DFT results

hexagonal AlMnGd₃S₇ (P6₃) was studied in r2SCAN and HSE06, where its elastic constant C11 equals 112 GPa, its elastic constant C12 equals 34.2 GPa, its elastic constant C13 equals 45.2 GPa, its elastic constant C33 equals 94.5 GPa and its elastic constant C44 equals 41.3 GPa.
Ti6CN (C2/m) was studied in r2SCAN (remark: elastically unstable), where its elastic constant C44 equals 34.7 GPa, its elastic constant C55 equals 117 GPa, its elastic constant C66 equals 62.1 GPa, its elastic constant C15 equals -13.7 GPa, its elastic constant C25 equals -24.2 GPa and its elastic constant C35 equals 1.1 GPa.
Within r2SCAN, orthorhombic AuCuCaSr (Amm2) is found to have an elastic constant C44 of 22.4 GPa, an elastic constant C55 of 23.3 GPa and an elastic constant C66 of 21.0 GPa.
diindium pentatelluride(I) (Cc) was studied in r2SCAN+rVV10, where its elastic constant C44 equals 8.5 GPa, its elastic constant C55 equals 8.3 GPa, its elastic constant C66 equals 12.2 GPa, its elastic constant C15 equals 3.2 GPa, its elastic constant C25 equals 1.1 GPa and its elastic constant C35 equals 1.0 GPa.
Within r2SCAN, orthorhombic AuSc₂Si (Amm2) is found to have an elastic constant C11 of 171 GPa, an elastic constant C12 of 86.1 GPa, an elastic constant C13 of 75.6 GPa, an elastic constant C22 of 128 GPa, an elastic constant C23 of 62.3 GPa and an elastic constant C33 of 207 GPa.
Within r2SCAN, orthorhombic In₄PtPdY₂ (Amm2) is found to have an elastic constant C11 of 120 GPa, an elastic constant C12 of 93.6 GPa, an elastic constant C13 of 62.8 GPa, an elastic constant C22 of 150 GPa, an elastic constant C23 of 62.7 GPa and an elastic constant C33 of 157 GPa.
Within r2SCAN+rVV10, orthorhombic In₂BaTe₂Se₂ (Cccm) is found to have an elastic constant C44 of 11.0 GPa, an elastic constant C55 of 16.1 GPa and an elastic constant C66 of 17.0 GPa.
Within r2SCAN, tetragonal Ni₃MnCa₂Ge₄ (P4̄m2) is found to have an elastic constant C11 of 155 GPa, an elastic constant C12 of 46.0 GPa, an elastic constant C13 of 78.8 GPa, an elastic constant C33 of 152 GPa, an elastic constant C44 of 54.5 GPa and an elastic constant C66 of 40.3 GPa.
monoclinic NiCaSr (P2₁/m) was studied in r2SCAN+rVV10, where its elastic constant C44 equals 1.7 GPa, its elastic constant C55 equals 12.6 GPa, its elastic constant C66 equals 22.1 GPa, its elastic constant C15 equals -3.3 GPa, its elastic constant C25 equals 1.9 GPa and its elastic constant C35 equals 1.0 GPa.
Within r2SCAN+U, monoclinic Mn₄Ca₅O₉ (Cm) is found to have an elastic constant C11 of 228 GPa, an elastic constant C12 of 88.3 GPa, an elastic constant C13 of 74.8 GPa, an elastic constant C22 of 226 GPa, an elastic constant C23 of 82.5 GPa and an elastic constant C33 of 238 GPa.
tetragonal AlMnSc₂ (P4/mmm) was studied in r2SCAN, where its elastic constant C11 equals 102 GPa, its elastic constant C12 equals 55.3 GPa, its elastic constant C13 equals 58.0 GPa, its elastic constant C33 equals 107 GPa, its elastic constant C44 equals 72.5 GPa and its elastic constant C66 equals 76.9 GPa.
Within r2SCAN, tetragonal AuCoTi₄ (P4/mmm) is found to have an elastic constant C11 of 247 GPa, an elastic constant C12 of 67.6 GPa, an elastic constant C13 of 119 GPa, an elastic constant C33 of 191 GPa, an elastic constant C44 of 89.8 GPa and an elastic constant C66 of 59.0 GPa.
Within r2SCAN+rVV10, Y6SnAs2Se3 (C2/m) is found to have an elastic constant C11 of 174 GPa, an elastic constant C12 of 26.7 GPa, an elastic constant C13 of 28.9 GPa, an elastic constant C22 of 137 GPa, an elastic constant C23 of 66.6 GPa and an elastic constant C33 of 135 GPa.
spinel magnesium chromite was studied in r2SCAN+U, where its elastic constant C11 equals 258 GPa, its elastic constant C12 equals 152 GPa and its elastic constant C44 equals 98.1 GPa.
Within r2SCAN, orthorhombic Mn₅Si (Amm2) is found to have an elastic constant C44 of 95.9 GPa, an elastic constant C55 of 98.1 GPa and an elastic constant C66 of 108 GPa.
La3YFe4O12 (Pm) was studied in r2SCAN+U, where its elastic constant C11 equals 305 GPa, its elastic constant C12 equals 134 GPa, its elastic constant C13 equals 131 GPa, its elastic constant C22 equals 282 GPa, its elastic constant C23 equals 123 GPa and its elastic constant C33 equals 259 GPa.
Within r2SCAN, L12 Fe3Ga (Pm-3m) is found to have an elastic constant C11 of 199 GPa, an elastic constant C12 of 162 GPa and an elastic constant C44 of 131 GPa.
Within r2SCAN, monoclinic W₂Gd₂O₉ (P2₁/c) is found to have an elastic constant C44 of 25.2 GPa, an elastic constant C55 of 83.6 GPa, an elastic constant C66 of 74.5 GPa, an elastic constant C15 of -30.5 GPa, an elastic constant C25 of -5.8 GPa and an elastic constant C35 of 24.6 GPa.
monoclinic Ge₂TeS (P2₁/m) was studied in r2SCAN, where its elastic constant C11 equals 79.8 GPa, its elastic constant C12 equals -0.5 GPa, its elastic constant C13 equals -4.5 GPa, its elastic constant C22 equals 81.8 GPa, its elastic constant C23 equals 27.4 GPa and its elastic constant C33 equals 26.4 GPa.
Within r2SCAN, LaYO3 (C2) is found to have an elastic constant C44 of 57.6 GPa, an elastic constant C55 of 43.0 GPa, an elastic constant C66 of 57.1 GPa, an elastic constant C15 of 1.1 GPa, an elastic constant C25 of 0.6 GPa and an elastic constant C35 of 1.1 GPa.
Within r2SCAN, triclinic K₂U₃O₂₀I₄ (P1̄) is found to have an elastic constant C24 of -2.3 GPa, an elastic constant C25 of 6.5 GPa, an elastic constant C26 of -4.5 GPa, an elastic constant C34 of -4.6 GPa, an elastic constant C35 of -1.7 GPa and an elastic constant C36 of 0.4 GPa.
monoclinic W₂BaTeO₉ (P2₁) was studied in r2SCAN, where its elastic constant C44 equals 40.7 GPa, its elastic constant C55 equals 30.8 GPa, its elastic constant C66 equals 32.7 GPa, its elastic constant C15 equals 0.7 GPa, its elastic constant C25 equals 0.5 GPa and its elastic constant C35 equals -0.6 GPa.
Within r2SCAN+rVV10, triclinic C₂H₄LiNaO₅ (P1̄) is found to have an elastic constant C24 of -4.9 GPa, an elastic constant C25 of 3.3 GPa, an elastic constant C26 of -4.7 GPa, an elastic constant C34 of -7.7 GPa, an elastic constant C35 of 3.3 GPa and an elastic constant C36 of -1.6 GPa.
tetragonal Cu₃Pd₄Y (P4/mmm) was studied in r2SCAN, where its elastic constant C11 equals 204 GPa, its elastic constant C12 equals 91.6 GPa, its elastic constant C13 equals 134 GPa, its elastic constant C33 equals 173 GPa, its elastic constant C44 equals 67.2 GPa and its elastic constant C66 equals 50.4 GPa.